Simulation summary

With DFT-HSE06, we obtain for α-MoMnO₄ a unit cell volume of 693.6 Å³ and a number of atoms in the cell of 48.
With MACE-MPA-0 (machine-learned potential), we obtain for tetragonal Mo₅Ti in P4/mmm a volume of the conventional unit cell of 94.62 Å³ and a number of atoms in the cell of 6.
With DFT-r2SCAN, we obtain for monoclinic Au₃Cu₅Pd₃ in Cm a cell volume (Z = 2) of 311.5 Å³.
With DFT-r2SCAN, we obtain for Ra3SiO5 in I4/mcm a cell volume V of 651.6 Å³ and a number of atoms in the cell of 36.